Computed values

- ordered Zr0.5Ti0.5Br2 (Cm, monoclinic): hybrid DFT (HSE06) theoretical minimum direct energy gap 1.10 eV
- Cl5GaU (C2/c, monoclinic): hybrid DFT (HSE06) theoretical minimum direct energy gap 2.95 eV
- CaHfO3 (R-3c, rhombohedral): DFT (r2SCAN) theoretical minimum direct energy gap 4.81 eV, theoretical Eg^SOC 4.77 eV
- C2H13NO12Se2U (P-1, triclinic): hybrid DFT (HSE06) theoretical minimum direct energy gap 4.75 eV, theoretical Eg^SOC 4.49 eV, theoretical SOC-corrected minimum direct gap 4.49 eV
- BaMnO5Ta (C2/m, monoclinic): r²SCAN+U theoretical minimum direct energy gap 1.05 eV
- Ce3InS6 (P2_12_12, orthorhombic): DFT (r2SCAN) theoretical minimum direct energy gap 0.33 eV
- I6NaTl5 (C2/m, monoclinic): hybrid DFT (HSE06) theoretical minimum direct energy gap 2.97 eV, theoretical Eg^SOC 2.52 eV, theoretical SOC-corrected minimum direct gap 2.61 eV
- Au2BaGeS2Se2 (C2, monoclinic): hybrid DFT (HSE06) theoretical minimum direct energy gap 1.39 eV, theoretical Eg^SOC 1.35 eV, theoretical SOC-corrected minimum direct gap 1.37 eV
- CaCrMg2N4 (Pmn2_1, orthorhombic): DFT (r2SCAN) theoretical minimum direct energy gap 2.16 eV
- AgF5Ni (C2/c, monoclinic): r²SCAN+U theoretical minimum direct energy gap 0.76 eV
- As3LaZn3 (P6_3/mmc, hexagonal): hybrid DFT (HSE06) theoretical minimum direct energy gap 1.24 eV, theoretical Eg^SOC 0.48 eV
- Cl2FMn (C2/m, monoclinic): hybrid DFT (HSE06) theoretical minimum direct energy gap 1.89 eV
- monoclinic Br4Ti: r²SCAN+rVV10 theoretical minimum direct energy gap 2.94 eV
- CoNa3O4 (Fmm2, orthorhombic): hybrid DFT (HSE06) theoretical minimum direct energy gap 2.41 eV
- Fr2Li2P2S6 (C2/m): r²SCAN+rVV10 theoretical minimum direct energy gap 3.17 eV, theoretical Eg^SOC 2.97 eV, theoretical SOC-corrected minimum direct gap 3.16 eV
- Cs6H4S (Cmcm): hybrid DFT (HSE06) theoretical minimum direct energy gap 3.35 eV, theoretical Eg^SOC 3.35 eV